Simulation summary

tetragonal IrRb4O4 (I4/m) by DFT (PBEsol) (remark: not the ground state) → elastic stiffness coefficient c44 5.65 GPa, maximum local spin moment 1.285 Bohr magnetons, VRH Poisson's ratio 0.323, v_L (polycrystal) 2.705 km/s, polycrystalline transverse sound velocity 1.383 km/s, Debye temperature from elastic constants 168.2 K
Cs2AsOF5 (I4mm) by MACE-MPA-0 (machine-learned potential) → elastic stiffness coefficient c44 4.80 GPa, VRH Poisson's ratio 0.379, v_L (polycrystal) 2.337 km/s, polycrystalline transverse sound velocity 1.032 km/s, Debye temperature from elastic constants 123.5 K
rhombohedral ZnCd3Te4 (R3m) by PET-MAD-S 1.6+D3(BJ) (machine-learned potential) → elastic stiffness coefficient c44 12.55 GPa, VRH Poisson's ratio 0.341, v_L (polycrystal) 3.268 km/s, polycrystalline transverse sound velocity 1.604 km/s, Debye temperature from elastic constants 167.5 K
tetragonal BiKF4 (P4/mmm) by SevenNet-l3i5 (machine-learned potential) → elastic stiffness coefficient c44 17.17 GPa, VRH Poisson's ratio 0.289, v_L (polycrystal) 4.070 km/s, polycrystalline transverse sound velocity 2.219 km/s, Debye temperature from elastic constants 287.1 K
rhombohedral Zn5SeTe4 (R3m) by Stillinger-Weber (force field) → elastic stiffness coefficient c44 22.63 GPa, VRH Poisson's ratio 0.324, v_L (polycrystal) 4.084 km/s, polycrystalline transverse sound velocity 2.084 km/s, Debye temperature from elastic constants 231.2 K
tetragonal Al4InIr5 (P4/mmm) by PET-MAD-S 1.6 (machine-learned potential) → elastic stiffness coefficient c44 113.0 GPa, VRH Poisson's ratio 0.277, v_L (polycrystal) 4.905 km/s, polycrystalline transverse sound velocity 2.724 km/s, Debye temperature from elastic constants 373.4 K
trigonal HgPbSe2 (P3m1) by PET-OMAD-S (machine-learned potential) → elastic stiffness coefficient c44 9.08 GPa, VRH Poisson's ratio 0.368, v_L (polycrystal) 2.731 km/s, polycrystalline transverse sound velocity 1.249 km/s, Debye temperature from elastic constants 136.5 K
SrGa2Si2 (P-3m1) by PET-OMat-S (machine-learned potential) (remark: doubtful: the cell is unstable against strain in DFT) → elastic stiffness coefficient c44 6.66 GPa, VRH Poisson's ratio 0.370, v_L (polycrystal) 4.057 km/s, polycrystalline transverse sound velocity 1.842 km/s, Debye temperature from elastic constants 217.0 K
hexagonal IrV3Zr2 (P63/mmc) by PET-OMAD-S (machine-learned potential) → elastic stiffness coefficient c44 40.95 GPa, VRH Poisson's ratio 0.401, v_L (polycrystal) 4.691 km/s, polycrystalline transverse sound velocity 1.910 km/s, Debye temperature from elastic constants 255.8 K
rhombohedral Al4RhNi2 (R-3m) by PET-OMat-S (machine-learned potential) → elastic stiffness coefficient c44 84.67 GPa, VRH Poisson's ratio 0.242, v_L (polycrystal) 6.687 km/s, polycrystalline transverse sound velocity 3.901 km/s, Debye temperature from elastic constants 537.4 K
HgInPTe (R3m) by PET-OMat-S (machine-learned potential) → elastic stiffness coefficient c44 12.09 GPa, VRH Poisson's ratio 0.320, v_L (polycrystal) 3.204 km/s, polycrystalline transverse sound velocity 1.649 km/s, Debye temperature from elastic constants 174.7 K
tetragonal Au3Zr5 (P4/mmm) by MACE-MPA-0 (machine-learned potential) → elastic stiffness coefficient c44 67.97 GPa, VRH Poisson's ratio 0.369, v_L (polycrystal) 4.044 km/s, polycrystalline transverse sound velocity 1.843 km/s, Debye temperature from elastic constants 224.7 K
tetragonal Hg5SeTe4 (I-4) by DFT (PBEsol) → elastic stiffness coefficient c44 21.02 GPa, VRH Poisson's ratio 0.353, v_L (polycrystal) 2.806 km/s, polycrystalline transverse sound velocity 1.337 km/s, Debye temperature from elastic constants 139.2 K
Ga2B4As3Sb3 (P3m1) by MACE-MPA-0 (machine-learned potential) → elastic stiffness coefficient c44 36.07 GPa, VRH Poisson's ratio 0.302, empirically estimated Vickers hardness 6.476 GPa, v_L (polycrystal) 5.231 km/s, polycrystalline transverse sound velocity 2.788 km/s, Debye temperature from elastic constants 345.2 K
tetragonal Ge2Si5C (I-4) by DFT (PBEsol) → elastic stiffness coefficient c44 89.41 GPa, VRH Poisson's ratio 0.224, empirically estimated Vickers hardness 10.92 GPa, v_L (polycrystal) 7.595 km/s, polycrystalline transverse sound velocity 4.531 km/s, Debye temperature from elastic constants 574.7 K
hexagonal VW4NbC6 (P-6m2) by PET-OMat-S (machine-learned potential) → elastic stiffness coefficient c44 187.0 GPa, VRH Poisson's ratio 0.236, v_L (polycrystal) 7.125 km/s, polycrystalline transverse sound velocity 4.188 km/s, Debye temperature from elastic constants 630.1 K